Calculated properties

[r2SCAN+U] GeInO6W (space group #102): isochoric molar heat capacity at 50 K = 18.9 J/(mol K), isochoric molar heat capacity at 100 K = 59.4 J/(mol K), isochoric molar heat capacity at 200 K = 126.0 J/(mol K), isochoric molar heat capacity at 298 K = 164.7 J/(mol K), isochoric molar heat capacity at 600 K = 205.2 J/(mol K), isochoric molar heat capacity at 1000 K = 216.9 J/(mol K)
[r²SCAN] BMn2W (space group #63): hull distance = 68 meV per atom, cohesive energy (E_coh) = 5.36 eV atom⁻¹, density of states at the Fermi level = 0.47 per eV per atom, bare linear specific-heat coefficient γ_b = 4.40 mJ/(mol K²), crystal density = 11.68 g/cm3, E_form (SOC) = -0.193 eV atom⁻¹
[r²SCAN] Ba2Ga3Pt4Sn (space group #115): hull distance = 48 meV per atom, cohesive energy (E_coh) = 4.72 eV atom⁻¹, density of states at the Fermi level = 0.51 per eV per atom, bare linear specific-heat coefficient γ_b = 12.0 mJ/(mol K²), crystal density = 10.54 g/cm3, E_form (SOC) = -0.830 eV atom⁻¹
[r²SCAN] PtTa5W4 (space group #123): hull distance = 59 meV per atom, cohesive energy (E_coh) = 7.93 eV atom⁻¹, density of states at the Fermi level = 0.57 per eV per atom, bare linear specific-heat coefficient γ_b = 13.5 mJ/(mol K²), crystal density = 18.11 g/cm3, E_form (SOC) = -0.196 eV atom⁻¹
[PBEsol+DMFT] Co3Ge2Sn2 (space group #71): Sommerfeld coefficient γ = 21.322 mJ/(mol K²)
[PBEsol+DMFT] NiAlO4 (space group Pmmm): Sommerfeld coefficient γ = 9.240 mJ/(mol K²)
[r²SCAN] CuGa2Hf2 (space group #12): hull distance = 14 meV per atom, cohesive energy (E_coh) = 4.97 eV atom⁻¹, density of states at the Fermi level = 0.34 per eV per atom, bare linear specific-heat coefficient γ_b = 3.95 mJ/(mol K²), crystal density = 10.99 g/cm3, E_form (SOC) = -0.507 eV atom⁻¹
[r2SCAN+rVV10] In3GaTe4 (space group I-42m): hull distance = 76 meV per atom, cohesive energy (E_coh) = 2.98 eV atom⁻¹, density of states at the Fermi level = 0.03 per eV per atom, bare linear specific-heat coefficient γ_b = 0.56 mJ/(mol K²), crystal density = 6.19 g/cm3, E_form (SOC) = -0.349 eV atom⁻¹
[r²SCAN] Hf2PdZn6 (space group #164): hull distance = 84 meV per atom, cohesive energy (E_coh) = 3.11 eV atom⁻¹, density of states at the Fermi level = 0.53 per eV per atom, bare linear specific-heat coefficient γ_b = 11.16 mJ/(mol K²), crystal density = 10.03 g/cm3, E_form (SOC) = -0.257 eV atom⁻¹
[r2SCAN+U] MnO6Y3 (space group #36): vibrational entropy S_vib at T = 50 K = 11 J/(mol K), vibrational entropy S_vib at T = 100 K = 45 J/(mol K), vibrational entropy S_vib at T = 200 K = 129 J/(mol K), vibrational entropy S_vib at T = 298 K = 202 J/(mol K), vibrational entropy S_vib at T = 600 K = 356 J/(mol K), vibrational entropy S_vib at T = 1000 K = 478 J/(mol K)
[r2SCAN+U] inverse trirutile Cr2MoO6: vibrational entropy S_vib at T = 50 K = 3.6 J/(mol K), vibrational entropy S_vib at T = 100 K = 21.6 J/(mol K), vibrational entropy S_vib at T = 200 K = 77.4 J/(mol K), vibrational entropy S_vib at T = 298 K = 134.1 J/(mol K), vibrational entropy S_vib at T = 600 K = 264.6 J/(mol K), vibrational entropy S_vib at T = 1000 K = 372.6 J/(mol K)
[r²SCAN] CaGe3Ru (space group #194): hull distance = 62 meV per atom, cohesive energy (E_coh) = 4.42 eV atom⁻¹, density of states at the Fermi level = 0.19 per eV per atom, bare linear specific-heat coefficient γ_b = 2.20 mJ/(mol K²), crystal density = 6.43 g/cm3
[r²SCAN] Ba3InAlGe2 (space group Imm2): hull distance = 17 meV per atom, cohesive energy (E_coh) = 3.46 eV atom⁻¹, density of states at the Fermi level = 0.38 per eV per atom, bare linear specific-heat coefficient γ_b = 6.30 mJ/(mol K²), crystal density = 4.97 g/cm3
[PBEsol+DMFT] Ti5Pb (space group Cmmm): Sommerfeld coefficient γ = 21.912 mJ/(mol K²)
[r2SCAN+rVV10] PaS8Sc3Tl3 (space group #166): vibrational entropy S_vib at T = 50 K = 96 J/(mol K), vibrational entropy S_vib at T = 100 K = 214 J/(mol K), vibrational entropy S_vib at T = 200 K = 408 J/(mol K), vibrational entropy S_vib at T = 298 K = 542 J/(mol K), vibrational entropy S_vib at T = 600 K = 794 J/(mol K), vibrational entropy S_vib at T = 1000 K = 982 J/(mol K)
[r²SCAN] MgTi5Mn4 (space group P4/mmm): hull distance = 28 meV per atom, cohesive energy (E_coh) = 3.88 eV atom⁻¹, density of states at the Fermi level = 0.57 per eV per atom, bare linear specific-heat coefficient γ_b = 13.5 mJ/(mol K²), crystal density = 5.43 g/cm3